First-principles data

r2SCAN+U predicts that PtNiGeO5 in P1 has a magnetic moment of 0.00 μB/formula unit.
r2SCAN meta-GGA predicts that MoFe2 in Fd-3m has a magnetic moment of 5.31 μB/formula unit.
DFT-LDA predicts that MnAuCu in I4mm has a total spin moment of 3.82 μB/formula unit.
r2SCAN+rVV10 gives BaPtP2 in Cmcm a M_tot of 0.00 μB per formula unit.
r2SCAN meta-GGA gives intermetallic TbGa2 in P6/mmm (remark: other calculations of this phase find no net moment) a magnetic moment of 6.09 μB/formula unit.
r2SCAN meta-GGA predicts that Hf2TcGa2 in P4/mbm has a net magnetic moment of 0.00 μB/formula unit.
DFT (PBEsol) predicts that intermetallic Fe3Ni4 in Immm has a total magnetic moment per formula unit of 10.12 μB.
HSE06 hybrid DFT predicts that intermetallic Co2RhAl in P4/mmm (remark: another spin order may be lower) has a total magnetic moment per formula unit of 4.01 μB.
r2SCAN+rVV10 gives intermetallic BaZnGa in Imm2 a magnetic moment per formula unit of 0.00 μB.
r2SCAN meta-GGA gives molybdenum manganese arsenide (MoMnAs2) in P2_1/m a total spin moment per formula unit of 0.00 μB.
HSEsol predicts that Ga16Mg7PbTe16Se16 in C2 has a net magnetic moment of 0.00 μB per formula unit.
r2SCAN+U gives barium lutetium uranium oxide (Ba2LuUO6) in Fm-3m a net moment per formula unit of 0.00 μB.